Calculated properties

Within r2SCAN, Fe₇Be₂ intermetallic (#148) is found to have a total spin moment per formula unit of 16.64 μB.
Within r²SCAN+rVV10, the yttrium silver telluride YAgTe₂ (#156) is found to have a magnetic moment of 0.00 μB per formula unit.
Within r²SCAN+rVV10, the cobalt oxide Co₇O₁₂ (#148) is found to have a magnetic moment of 7.00 μB per formula unit.
Mn₃PdN antiperovskite was studied in PBE (remark: not the ground state), where its magnetic moment equals 9.46 μB per formula unit.